compound; space group; theory; mean atomic volume [A^3/atom]
LiInHfBr6; P-31c; r²SCAN+rVV10; 31.5